Simulation summary

chalcopyrite copper indium sulfide
functional: DFT (r2SCAN)
rms displacement at 298 K (Cu, c): 0.128 Å
rms displacement at 298 K (Cu, perpendicular to c): 0.132 Å
rms displacement at 298 K (In, c): 0.103 Å
rms displacement at 298 K (In, perpendicular to c): 0.104 Å
rms displacement at 298 K (S, c): 0.100 Å
rms displacement at 298 K (S, perpendicular to c): 0.099 Å

Rb3ReH8 in I-42m
functional: DFT (r2SCAN)
energy above hull: 0.0 meV/atom
cohesive energy: 2.68 eV/atom
density: 4.21 g/cm³
formation energy with spin-orbit coupling: -0.301 eV/atom

Ni3Mn2Nb(PO4)6 in P1
functional: r²SCAN+U
nearest neighbours (P–O): 1.49 Å
nearest neighbours (Nb–O): 1.89 Å
nearest neighbours (Ni–O): 1.91 Å
nearest neighbours (Mn–O): 1.97 Å

RuMo2Al in Ama2
functional: WC
density of states within about 0.2 eV of the Fermi level: 0.760 states/eV per atom

Mg5Ag6Zn in Immm
functional: DFT (r2SCAN)
shear modulus: 31.6 GPa
Young's modulus: 83.0 GPa
Poisson ratio: 0.31
density: 6.57 g/cm³
hydrostatic bulk modulus: 74.2 GPa
universal anisotropy index: 2.8

CsAgBr2 in P4/nmm
functional: PET-OMAD-S (machine-learned potential)
shear modulus (Hill average): 4.38 GPa
Young's modulus (Hill average): 12.18 GPa
elastic constant C11: 24.39 GPa
elastic constant C12: 23.55 GPa
elastic constant C13: 9.44 GPa
elastic constant C33: 33.45 GPa

Sr3B2S6 in C2/c
functional: DFT (r2SCAN)
energy above hull: 0.0 meV/atom
cohesive energy: 4.84 eV/atom
density: 3.07 g/cm³

CaMnAl11 in C2/m
functional: DFT (r2SCAN)
magnetic moment: 0.0 μB per atom

ZrHgTe2 in R-3m, in the ZrHgSe2 lattice
functional: DFT (r2SCAN)
mean distance to the nearest neighbour: 3.027 Å
mean distance from the Te site to its 3 nearest neighbours: 2.870 Å

magnesium telluride (MgTe) in F-43m, Vac_Te, in the growth environment that most promotes this defect
functional: r²SCAN+rVV10 with HSE06 band edges
remark: further charges may be stable
formation energy with Fermi level at valence band top (charge +2): -1.23 eV
formation energy with Fermi level at valence band top (charge +1): 0.47 eV
formation energy with Fermi level at valence band top (charge 0): 2.00 eV
formation energy with Fermi level at valence band top (charge -1): 4.86 eV
formation energy with Fermi level at valence band top (charge -2): 8.32 eV
formation energy with Fermi level at valence band top (charge -3): 12.39 eV

In4Se3S in P63mc, at 300 K
functional: r²SCAN+rVV10
lattice thermal conductivity within one 100 nm grain (a): 6.1 W/(m K)
lattice thermal conductivity within one 100 nm grain (b): 6.1 W/(m K)
lattice thermal conductivity within one 100 nm grain (c): 0.38 W/(m K)

MnP2O7 in P21, at 300 K
functional: r²SCAN+U
frequency below which heat is carried (50%): 76 cm-1
frequency below which heat is carried (90%): 257 cm-1

SrCo2As2 in I4/mmm
functional: DFT-PBEsol
magnetic moment: 0.2 μB per atom

MgSi0.375Ge0.625P2 in I-42d, random alloy
functional: DFT (r2SCAN)
mixing energy: 0.8 meV/atom
interaction parameter: 0.013 eV per shared site
density: 2.73 g/cm³
volume above Vegard's law: 0.0 %

C5N4 in R3c, under an applied pressure of 2 GPa
functional: r²SCAN+D3(BJ)
calculated smallest direct gap: 5.881 eV

ScAl5N6 in P3m1, (0001) biaxial strain, ε = -1.5%
functional: hybrid DFT (HSE06)
calculated band gap: 4.2 eV

Au3Cu in Pm-3m, W substituting for Au, 1 in 24
functional: DFT (r2SCAN)
lattice constant a: 4.008 Å
mean distance from the doped site to its 12 nearest neighbours: 2.780 Å
change in volume per atom: -0.270 %

C14H12Br2CoO6 in C2/c
functional: r²SCAN+rVV10
quadrupole coupling size (Br): 557 MHz
highest NQR line (Br): 278 MHz

Zn3SeS2 in Cc, H_i
functional: hybrid DFT (HSE06)
transition level above valence band (+1/-1): 1.96 eV
transition level below conduction band (+1/-1): 1.03 eV

Sr6Y2Ga4O15 in C2, Y_Ga, 4c (0.01, 0.51, 0.23)
functional: r²SCAN with HSE06 band edges
transition level above valence band (+1/0): 1.42 eV
transition level below conduction band (+1/0): 3.82 eV
transition level above valence band (0/-2): 4.65 eV
transition level below conduction band (0/-2): 0.58 eV

TbFe6Sn6 in Cmcm
functional: DFT (r2SCAN)
nearest neighbours (Fe–Fe): 2.70 Å
nearest neighbours (Fe–Sn): 2.71 Å
nearest neighbours (Tb–Sn): 3.02 Å

Ag2HgSnS2TeSe in Cm
functional: DFT (r2SCAN)
volume: 28 Å³ per atom

Zr2Ni2GaBi in I-42d
functional: r²SCAN shifted to the HSE06 gap + spin-orbit coupling
calculated onset above band gap: 0.28 eV
onset of direct absorption at 10 per μm: 1.29 eV
direct absorption at 589 nm: 45 per μm
efficiency of an ideal solar cell 0.5 μm thick by direct absorption: 15.4 %

RbNpI2Br6 in P-1
functional: r²SCAN+rVV10
electron mass (at 10° from c): 4.3 m_e
electron mass (at 15° from b): 14 m_e
electron mass (at 11° from the normal to the bc plane): 43 m_e

Ge2BiNbO6 in R3
functional: r²SCAN+rVV10
lowest optical phonon at the zone centre (negative if imaginary): 32.18 cm⁻¹

zircon-type scandium arsenate(101) slab in I41/amd, outermost layer Sc, subsurface 2 O, from the bulk band edges
functional: hybrid DFT (HSE06)
surface electron affinity: 1.8 eV

BaMnIrO6 in P312, at 300 K
functional: r²SCAN+U
lattice thermal conductivity (a): 6.4 W/(m K)
lattice thermal conductivity (b): 6.4 W/(m K)
lattice thermal conductivity (c): 3.4 W/(m K)

Mg2Ag5Sn in Pbam, Al_i
functional: DFT (r2SCAN)
voltage for one added Al atom: -0.47 V
volume that one added Al atom takes up: 34.3 Å³
change of the cell's net moment with one Al atom added: 0.00 μB

pyrite-type manganese diselenide
functional: revTPSS
lattice constant a: 6.303 Å
expt.: a = 6.43 Å (cubic)

NaPdIO6 in P312
functional: DFT (r2SCAN)
electron density of states mass: 4.3 m_e
effective density of conduction states at 300 K: 2.3e+20 per cm³
distance to the next conduction band: 0.41 eV
hole mass: 7.1 m_e
hole density of states mass: 11 m_e
effective density of valence states at 300 K: 9.2e+20 per cm³

1T-tin diselenide
functional: r²SCAN+rVV10
density: 5.80 g/cm³
energy above competing phases: -64 meV/atom
cohesive energy: 3.37 eV/atom
expt.: density 6.01 g/cm³ (trigonal), cohesive energy 3.03 eV per atom (heats of formation)

La2AgIn in Pmm2
functional: DFT (r2SCAN)
interband ε2 (0.5 eV): 65
interband ε2 (0.75 eV): 46
interband ε2 (1 eV): 35
interband ε2 (1.25 eV): 34
interband ε2 (1.5 eV): 29
interband ε2 (2 eV): 18